Calculated properties

CaO2V (R-3m), start: r²SCAN
functional: G₀W₀@r²SCAN
r2SCAN+G0W0 band gap: 2.87 eV
smallest same-spin direct gap from G0W0 on top of r²SCAN: 2.91 eV
spin splitting of the conduction band edge (r2SCAN+G0W0): 0.00 eV
spin splitting ΔE_VBM (G₀W₀/r²SCAN): 0.00 eV